IrMoZrHf (#216)
functional: PBEsol+DMFT
electronic heat capacity coefficient γ: 12.248 mJ/(mol K²)

Al2PdCuZr2 (#12)
functional: PBEsol+DMFT
electronic heat capacity coefficient γ: 18.048 mJ/(mol K²)

GaCoLa2 (#160)
functional: PBEsol+DMFT
electronic heat capacity coefficient γ: 9.212 mJ/(mol K²)

IrMoSi (#189)
functional: PBEsol+DMFT
electronic heat capacity coefficient γ: 7.968 mJ/(mol K²)

Ni2Pt7 (#162), at 2.5 gigapascals
functional: PBEsol+DMFT
electronic heat capacity coefficient γ: 59.481 mJ/(mol K²)

Sc2Co3Al (P63/mmc)
functional: PBEsol+DMFT
electronic heat capacity coefficient γ: 17.274 mJ/(mol K²)

TaTiCo6 (I4mm), 1 + 1 superlattice
functional: PBEsol+DMFT
electronic heat capacity coefficient γ: 43.176 mJ/(mol K²)

TiWO4 (C2/m)
functional: PBEsol+DMFT
electronic heat capacity coefficient γ: 6.504 mJ/(mol K²)